First-principles data

| Crystal | Space group | System | Method | Remark | Formation energy [eV] |
|---|---|---|---|---|---|
| MgTiPtPd | F-43m | neutral Pt-on-Pd antisite, 32-atom cell, from the pure elements | rev-vdW-DF2 | doubtful: it includes the strain energy of another functional's geometry | -0.4 |
| AgIn3Se5 | No. 20 | neutral Ag vacancy (V_Ag), Ag-rich regime | r²SCAN+rVV10 | - | 0.9 |
| PbTi2O6 | C2/m | neutral Ti vacancy, Ti-rich | DFT (r2SCAN) | - | 13.5 |
| BaPbSi2O6 | Cmcm | neutral Pb vacancy, Pb-rich | DFT (r2SCAN) | - | 6.5 |
| Ba2CuGa3Al4 | No. 115 | neutral Al vacancy (V_Al), 1d site (0, 0, 0.5), under Al-rich conditions | DFT (r2SCAN) | - | 1.1 |
| ZrTi2SnSe8 | No. 12 | neutral Se vacancy (V_Se) (next to 1 Sn, 1 Ti and 1 Zr), pure-element reservoirs, 36-atom supercell | r²SCAN+D3(BJ) | - | 1.3 |
| Ga2AlP2As | No. 25 | neutral O interstitial (O_i), pure-element reservoirs, 24-atom supercell | rMS-RPBEl | doubtful: it includes the strain energy of another functional's geometry | -0.9 |
| TcBr3 | Pmmn | neutral Br vacancy (site 1 of 4), 32-atom cell, Br-rich | rVV10 | - | 2.6 |
| AgMg2InS4 | No. 121 | neutral Mg vacancy (V_Mg), Mg-rich regime | DFT (r2SCAN) | - | 5.9 |
| Ti2PtAl3 | No. 194 | neutral antisite Al on the Pt sublattice (Al_Pt), pure-element reservoirs, 36-atom supercell | SevenNet-l3i5 (machine-learned potential) | - | 2.4 |
| SnSi7C2 | Cm | neutral C vacancy (next to 2 Si), 30-atom cell, from the pure elements | DFT (PBEsol) | - | 0.9 |
| calcite-type AlBO3 | R-3c | neutral Al vacancy, Al-rich | DFT (r2SCAN) | - | 14.2 |
| Pt4Cu5Ge | No. 2 | neutral Pt vacancy (V_Pt) (next to 7 Cu, 2 Ge and 3 Pt), pure-element reservoirs, 30-atom supercell | vdW-DF3-opt1 | doubtful: it includes the strain energy of another functional's geometry | 1.4 |
| La3Rh2 | R-3 | neutral La vacancy (14-fold site), 30-atom cell, Rh-rich | BEEF-vdW | doubtful: it includes the strain energy of another functional's geometry | -0.1 |
| CuPbAsS3 | Pmn21 | neutral As-on-S antisite (site 4 of 4), 24-atom cell, from the pure elements | SevenNet-0 (machine-learned potential) | - | 1.0 |
| Ag3Al4 | R3 | neutral Al interstitial, 28-atom cell, Al-rich | hybrid DFT (HSE06) | doubtful: it includes the strain energy of another functional's geometry | 2.5 |
| K2Mo3As3 | No. 187 | neutral Mo self-interstitial (Mo_i), pure-element reservoirs, 32-atom supercell | GAM | doubtful: it includes the strain energy of another functional's geometry | 3.1 |
| Sc4WRu5 | No. 123 | neutral antisite W on the Ru sublattice (W_Ru) (site 1 of 3), pure-element reservoirs, 40-atom supercell | r²SCAN-L | doubtful: it includes the strain energy of another functional's geometry | 3.0 |
| wolframite-type scandium niobate | No. 13 | neutral Sc vacancy (V_Sc), Sc-rich regime | DFT (r2SCAN) | - | 13.9 |
| BaO6Br2 | No. 15 | neutral Ba vacancy (V_Ba), pure-element reservoirs, 36-atom supercell | r²SCAN+D4 | doubtful: it includes the strain energy of another functional's geometry | 12.7 |
| C14 Laves phase TmRe2 | - | neutral Re vacancy (V_Re), Wyckoff position 6h (0.83, 0.66, 0.25), in the Re-rich limit | DFT (r2SCAN) | - | 3.3 |
| SrAu3Sn3 | Pmmn | neutral Au vacancy (7-fold site), 28-atom cell, from the pure elements | DFT (PBEsol) | - | 0.9 |
| Zr7CN6 | C2/m | neutral N vacancy (site 2 of 3), 42-atom cell, from the pure elements | PET-OMat-S (machine-learned potential) | - | 3.1 |
| LuCu2O4 | No. 88 | neutral antisite Cu on the Lu sublattice (Cu_Lu), pure-element reservoirs, 28-atom supercell | SevenNet-0 (machine-learned potential) | - | 9.0 |